With DFT-r2SCAN, we obtain for the (100) surface of α-Ta (top layer Ta, then Ta) an E_vac − EF of 3.77 eV. In the lab, it shows a work function of 4.1 eV (single crystal, (100) face, recommended from several methods).

With DFT-r2SCAN, we obtain for the (0001) surface of Sc3AlN2 (space group #194) (top layer Al, then Sc) an E_vac − EF of 4.48 eV.

Calculations on the (01-12) surface of Li3Ga2 (space group #166) (top layer half a plane of Li, then Li and Ga) with DFT-r2SCAN yield an E_vac − EF of 2.97 eV.

With MS1, we obtain for the (100) surface of VPt7 (space group #139) (t_film = 9.7 Å) an E_vac − EF of 5.38 eV.

Calculations on the (101) surface of WBe12 (space group #139) (top layer half a plane of Be, then WBe4) with DFT-r2SCAN yield an E_vac − EF of 4.75 eV.

Calculations on the (510) surface of Sc5S2 (space group #15) with r²SCAN+rVV10 yield an E_vac − EF of 3.61 eV.

With DFT-r2SCAN, we obtain for the (10-10) surface of Ir6Sn5B2 (space group #189) (top layer Sn, then Sn and 2 Ir) an E_vac − EF of 4.65 eV.

With DFT-r2SCAN, we obtain for the (001) surface of Co2Si-type Ni2Ge (top layer Ni, then Ge) an E_vac − EF of 4.67 eV.